Formula, Space group, Method, Remark, Result
LuC8, "P6/mmm, no. 191", r²SCAN+rVV10, -, unit cell volume 89.51 Å³; number of formula units Z 1; volume per atom 9.946 Å³
MoRu3Si4, P-6m2, PET-OMat-S (machine-learned potential), -, cell volume (8 atoms) 110.2 Å³; volume per atom 13.77 Å³
SrCuGa, "P6_3/mmc, no. 194", DFT (r2SCAN), -, volume of the conventional unit cell (Z = 2) 143.6 Å³
CrSbO4, P-421m, r²SCAN+U, -, volume of the unit cell 130.1 Å³; number of formula units Z 2
CsCuHgSnS4, "C2, no. 5", r²SCAN+rVV10, -, unit cell volume (Z = 2) 452.5 Å³; volume per atom 28.28 Å³
NaLaRuH6, "F-43m, no. 216", DFT (PBEsol), -, volume of the conventional unit cell 376.8 Å³; number of formula units Z 4
Pb19SnO20, "P4, no. 75", DFT (r2SCAN), -, cell volume V (40 atoms) 846.8 Å³; volume per atom 21.17 Å³
KNaRbIrH6, F-43m, hybrid DFT (HSE06), -, cell volume (40 atoms) 586.3 Å³
CrB-type strontium monogermanide, -, DFT (r2SCAN), -, volume of the conventional unit cell (8 atoms) 230.5 Å³
KBaMn4As4, P4/mmm, DFT (r2SCAN), -, unit cell volume 230.6 Å³; number of formula units Z 1
In2Al3As2Sb3, "R3m, no. 160", mBEEF, -, "unit cell volume (hexagonal axes, 30 atoms) 868.0 Å³"
L12 VNi3, -, SCAN+rVV10, -, unit-cell volume 43.25 Å³; number of formula units Z 1
Zn5Ga2O8, "R3m, no. 160", DFT (r2SCAN), -, unit cell volume (hexagonal axes) 505.8 Å³; number of formula units Z 3
Si11C, "Cm, no. 8", DFT (PBEsol), -, cell volume (Z = 2) 436.1 Å³
Tl9InTe6, "I4/m, no. 87", r²SCAN+rVV10, -, unit cell volume (Z = 2) 1014 Å³; volume per atom 31.70 Å³
Zr2TiSe6, "P-31m, no. 162", vdW-DF3-opt2, -, unit-cell volume 214.3 Å³; number of atoms in the cell 9
YIn3, "P6_3/mmc, no. 194", DFT (PBEsol), -, cell volume V (Z = 2) 191.4 Å³; volume per atom 23.92 Å³
RbCo2TeO6, "Ama2, no. 40", r²SCAN+rVV10, -, volume of the unit cell (Z = 4) 607.6 Å³
Sm3YFe8P8, "P4/mmm, no. 123", DFT (PBE), -, unit cell volume 286.8 Å³; number of atoms in the cell 20
CoFeMo2N4, "P2_1/m, no. 11", DFT (r2SCAN), -, volume of the unit cell (16 atoms) 154.6 Å³
GaTeI, "P3m1, no. 156", DFT (r2SCAN), -, cell volume V 109.4 Å³; number of formula units Z 1; volume per atom 36.45 Å³
SnSiO4, "P6_3mc, no. 186", LDA+U, -, volume of the conventional unit cell 268.6 Å³; number of formula units Z 2
HfPd3, "Pm-3m, no. 221", DFT (r2SCAN), -, volume of the unit cell 63.08 Å³; number of atoms in the cell 4
Ca2In2O5, Pmm2, DFT (PBEsol), -, volume of the conventional unit cell 138.5 Å³; number of formula units Z 1
V5Mn2Zn3, "Pmma, no. 51", DFT (r2SCAN), -, unit cell volume (Z = 4) 543.6 Å³
KLaSe2, "R-3m, no. 166", r²SCAN+rVV10, -, cell volume V (hexagonal axes) 381.8 Å³; number of formula units Z 3
Ba2ZrPbO6, "P4/mmm, no. 123", SevenNet-0 (machine-learned potential), -, volume of the unit cell 159.0 Å³; number of atoms in the cell 10; volume per atom 15.90 Å³
BaCa3Ni6Cu2, "R3m, no. 160", r²SCAN+rVV10, -, unit-cell volume (hexagonal axes) 570.8 Å³; number of formula units Z 3
SrPbSSe, "R3m, no. 160", DFT-LDA, -, cell volume (hexagonal axes) 327.8 Å³; number of formula units Z 3; volume per atom 27.32 Å³
Mg2TaCu3P4, P-42m, DFT-LDA, -, unit-cell volume (10 atoms) 177.4 Å³; volume per atom 17.74 Å³
Cr3Fe2Ir4, "Immm, no. 71", MACE-MPA-0 (machine-learned potential), not the ground state, volume of the conventional unit cell 235.0 Å³; number of formula units Z 2
Mo2Co3Al, "Cmmm, no. 65", DFT (r2SCAN), -, volume of the unit cell 147.5 Å³; number of formula units Z 2